crystal, symmetry, theory, reflectivity at 450 nm [%], reflectivity at 550 nm [%], reflectivity at 633 nm [%], reflectivity at 650 nm [%]
Sc2Zn3Zr, "P4/mmm, tetragonal", r2SCAN meta-GGA, 48, 52, 52, 51
Ca7Al3N2, Cmmm, r2SCAN meta-GGA, 40, 37, 33, 34
B2GaRh5Zn2, "P4/mbm, tetragonal", r2SCAN meta-GGA, 47, 47, 48, 49
CoGaIrMn, "F-43m, cubic", r2SCAN meta-GGA, 50, 52, 50, 50